Calculations on Ir4NiCu (P3m1) with DFT (LDA) yield a unit cell volume (Z = 1) of 77.79 Å³. With PET-OMat-S (machine-learned potential), we obtain for orthorhombic Ca3Sr3Zn2 (Pmm2, No. 25) a cell volume of 600.7 Å³, a number of atoms in the cell of 16 and a volume per atom of 37.55 Å³. With PBE+U, we obtain for monoclinic Mn2O7Rb6 (P21/c, No. 14) a cell volume V of 644.4 Å³, a number of formula units Z of 2 and a volume per atom of 21.48 Å³. With r²SCAN+rVV10, we obtain for triclinic O5SnW (P-1, No. 2) a cell volume V (70 atoms) of 848.4 Å³. Calculations on Pb2ZrHfO6 (Fm-3m) with DFT-PBEsol yield a cell volume V of 563.6 Å³ and a number of formula units Z of 4. Calculations on Ta2Ru7Co (P3m1) with DFT-r2SCAN yield a volume of the unit cell (10 atoms) of 141.6 Å³ and a volume per atom of 14.16 Å³. Calculations on zincblende AsGa with DFT (LDA) yield a cell volume V of 177.7 Å³ and a number of atoms in the cell of 8. Calculations on trigonal C2N2Nb3W (P3m1, No. 156) with DFT-PBEsol yield a volume of the conventional unit cell (8 atoms) of 85.85 Å³. With DFT-r2SCAN, we obtain for monoclinic AsGa2Hf4Ni4Sb (C2, No. 5) a cell volume V of 819.4 Å³ and a number of formula units Z of 4. With DFT-r2SCAN, we obtain for monoclinic AsBe2P3Sn2 (C2, No. 5) a conventional cell volume (16 atoms) of 327.0 Å³. Calculations on tetragonal AsCu2S4Zn (I-42m, No. 121) with PET-OMAD-S (machine-learned potential) yield a volume of the unit cell (16 atoms) of 300.7 Å³. With r²SCANh, we obtain for tetragonal GeHf3O8 (I-42m, No. 121) a volume of the conventional unit cell of 257.8 Å³, a number of atoms in the cell of 24 and a volume per atom of 10.74 Å³. Calculations on tetragonal S2Sc2Se (I-4m2, No. 119) with SevenNet-0 (machine-learned potential) yield a volume of the unit cell (10 atoms) of 244.4 Å³. With MACE-MPA-0 (machine-learned potential), we obtain for CoPt3Cu3Ni (C2) a unit cell volume (16 atoms) of 211.6 Å³. Calculations on Np2AsON (P3m1) with DFT-r2SCAN yield a unit cell volume (5 atoms) of 87.80 Å³. Calculations on cubic GeTa (F-43m, No. 216) with DFT-PBEsol yield a volume of the unit cell of 194.0 Å³ and a number of formula units Z of 4. Calculations on monoclinic C2H3N (P21/c, No. 14) with vdW-DF2 yield a unit cell volume of 247.3 Å³ and a number of formula units Z of 4. Calculations on monoclinic Se3Zr (P21/m, No. 11) with r²SCAN+D4 yield a conventional cell volume (8 atoms) of 194.9 Å³. With DFT (LDA), we obtain for tetragonal CGe2Si (P-4m2, No. 115) a cell volume (4 atoms) of 64.09 Å³ and a volume per atom of 16.02 Å³. With HSE06+D3, we obtain for monoclinic AgBeCuSiTe4 (P2, No. 3) a volume of the conventional unit cell of 403.4 Å³ and a number of formula units Z of 2. With SevenNet-0+D3(BJ) (machine-learned potential), we obtain for rhombohedral SeTeW (R3m, No. 160) a unit cell volume (hexagonal axes, 9 atoms) of 202.3 Å³. With DFT-r2SCAN, we obtain for HfZrNi2Si4 (P4mm) a volume of the unit cell of 119.8 Å³, a number of atoms in the cell of 8 and a volume per atom of 14.98 Å³. With r²SCAN+rVV10, we obtain for monoclinic MnS4Ti (C2/m, No. 12) a conventional cell volume (Z = 2) of 225.1 Å³. Calculations on orthorhombic Cd4SSeTe2 (Pmm2, No. 25) with DFT-PBE yield a cell volume V of 204.6 Å³, a number of atoms in the cell of 8 and a volume per atom of 25.57 Å³. Calculations on rhombohedral As7BGa6 (R3m, No. 160) with DFT-PBEsol yield a unit cell volume (hexagonal axes, Z = 3) of 896.8 Å³. Calculations on Ba2O (R-3m) with r²SCAN+rVV10 yield a unit-cell volume (hexagonal axes) of 291.9 Å³, a number of atoms in the cell of 9 and a volume per atom of 32.43 Å³. Calculations on orthorhombic Ag2RaSe4Si (I222, No. 23) with DFT-r2SCAN yield a cell volume of 439.5 Å³, a number of formula units Z of 2 and a volume per atom of 27.47 Å³. With DFT-r2SCAN, we obtain for Sc3Ge2 (I-42d) a unit cell volume (Z = 16) of 1670 Å³ and a volume per atom of 20.87 Å³. Calculations on trigonal Hg2Sb2Te5 (P-3m1, No. 164) with PBE+D3(BJ) yield a unit cell volume of 264.7 Å³ and a number of formula units Z of 1. Calculations on orthorhombic Pb4S3Se (Cmmm, No. 65) with DFT-PBE yield a cell volume of 445.0 Å³ and a number of atoms in the cell of 16. Calculations on Na2NiTiO4 (P2/m) with CHGNet 0.3.0 (machine-learned potential) yield a cell volume (8 atoms) of 86.36 Å³. Calculations on trigonal CaSb2Zn2 (P-3m1, No. 164) with DFT-PBEsol yield a unit cell volume of 124.1 Å³ and a number of formula units Z of 1.